First-principles data

## CrFeAs [F-43m]
r²SCAN + SOC results
m$_{orb}$(Cr) for M ∥ a: -0.012 μ_B
m$_{orb}$(Fe) for M ∥ a: 0.046 μ_B

## tetragonal Ir$_9$Rh$_2$Fe [P4/mmm]
r²SCAN + SOC results
iron orbital moment m$_{orb}$ for S ∥ c: 0.089 μ_B
rhodium orbital moment m$_{orb}$ for S ∥ c: 0.002 μ_B
m$_{orb}$(Fe) for M ∥ a: 0.083 μ_B
m$_{orb}$(Rh) for M ∥ a: -0.013 μ_B

## tetragonal MnCrSrP$_2$ [I$\bar{4}$m2]
r²SCAN + SOC results
chromium orbital moment m$_{orb}$ for S ∥ c: -0.017 μ_B

## hexagonal CrScC$_2$ [P6$_3$/mmc]
r²SCAN + SOC results
orbital magnetic moment of chromium with spins along [110]: -0.009 μ_B
chromium orbital moment m$_{orb}$ for S ∥ c: -0.018 μ_B

## tetragonal PtNiMn$_6$ [P4/mmm]
r²SCAN + SOC results
nickel orbital moment m$_{orb}$ for S ∥ c: 0.016 μ_B
platinum orbital moment m$_{orb}$ for S ∥ c: 0.022 μ_B
m$_{orb}$(Ni) for M ∥ a: 0.020 μ_B

## Co7Ni [Fm-3m]
r²SCAN + SOC results
m$_{orb}$(Ni) for M ∥ a: 0.036 μ_B

## cubic GaCuIrMn [F$\bar{4}$3m]
r²SCAN + SOC results
orbital magnetic moment of iridium with spins along [110]: 0.005 μ_B

## cubic SnRuVTi [F$\bar{4}$3m]
r²SCAN + SOC results
m$_{orb}$(Ti) for M ∥ a: 0.007 μ_B
m$_{orb}$(V) for M ∥ a: -0.007 μ_B
m$_{orb}$(Ru) for M ∥ a: -0.002 μ_B

## Co2NiRh [I-4m2]
r²SCAN + SOC results
nickel orbital moment m$_{orb}$ for S ∥ c: 0.037 μ_B
m$_{orb}$(Ni) for M ∥ a: 0.040 μ_B

## monoclinic VHf$_2$NaF$_{11}$ [C2/m]
r²SCAN + SOC results
V orbital moment for magnetization along the b axis: -0.031 μ_B

## tetragonal Cr$_4$CaC$_4$ [I4/m]
r²SCAN + SOC results
chromium orbital moment m$_{orb}$ for S ∥ c: -0.004 μ_B

## tetragonal Ir$_2$RuMn [P4/mmm]
r²SCAN + SOC results
manganese orbital moment m$_{orb}$ for S ∥ c: 0.050 μ_B
m$_{orb}$(Mn) for M ∥ a: 0.070 μ_B

## rhombohedral Pt$_2$IrNi [R3m]
r²SCAN + SOC results
iridium orbital moment m$_{orb}$ for S ∥ c: -0.019 μ_B
m$_{orb}$(Ir) for M ∥ a: -0.018 μ_B

## orthorhombic MnHfAs [Pnma]
r²SCAN + SOC results
Hf orbital moment for magnetization along the b axis: 0.001 μ_B

## hexagonal Zn$_2$Co$_3$La [P6/mmm]
r²SCAN + SOC results
cobalt orbital moment m$_{orb}$ for S ∥ c: 0.082 μ_B
m$_{orb}$(Co) for M ∥ a: 0.079 μ_B

## CoNi5 [Amm2]
r²SCAN + SOC results
cobalt orbital moment m$_{orb}$ for S ∥ c: 0.075 μ_B

## tetragonal CoYSi [I4/mmm]
r²SCAN + SOC results
cobalt orbital moment m$_{orb}$ for S ∥ c: 0.030 μ_B

## orthorhombic Rh$_5$CoSc$_6$ [Cmmm]
r²SCAN + SOC results
Co orbital moment for magnetization along the b axis: 0.040 μ_B
m$_{orb}$(Co) for M ∥ a: 0.040 μ_B

## tetragonal Ni$_9$CoGe$_2$ [P4/mmm]
r²SCAN + SOC results
cobalt orbital moment m$_{orb}$ for S ∥ c: 0.075 μ_B
m$_{orb}$(Co) for M ∥ a: 0.079 μ_B

## tetragonal Sn$_2$Co$_4$Mn$_2$C [I4/mmm]
r²SCAN + SOC results
cobalt orbital moment m$_{orb}$ for S ∥ c: 0.030 μ_B
m$_{orb}$(Co) for M ∥ a: 0.047 μ_B
m$_{orb}$(C) for M ∥ a: 0.002 μ_B

## tetragonal Pt$_4$FeCa$_2$Ge$_3$ [P$\bar{4}$m2]
r²SCAN + SOC results
calcium orbital moment m$_{orb}$ for S ∥ c: -0.003 μ_B
iron orbital moment m$_{orb}$ for S ∥ c: 0.063 μ_B
m$_{orb}$(Ca) for M ∥ a: -0.002 μ_B
m$_{orb}$(Fe) for M ∥ a: 0.050 μ_B

## tetragonal CoFeZrGe$_2$ [I$\bar{4}$m2]
r²SCAN + SOC results
cobalt orbital moment m$_{orb}$ for S ∥ c: 0.060 μ_B
m$_{orb}$(Co) for M ∥ a: 0.081 μ_B

## tetragonal Pd$_5$CoP [P4/mmm]
r²SCAN + SOC results
cobalt orbital moment m$_{orb}$ for S ∥ c: 0.090 μ_B
m$_{orb}$(Co) for M ∥ a: 0.077 μ_B

## Zr4Co3Ni [Pmm2]
r²SCAN + SOC results
m$_{orb}$(Ni) for M ∥ a: 0.006 μ_B
nickel orbital moment m$_{orb}$ for S ∥ c: 0.004 μ_B